Simulation summary

formula  space group  method  computed energy gap [eV]
tetragonal La2MgIr4As3  #115  r2SCAN  0.00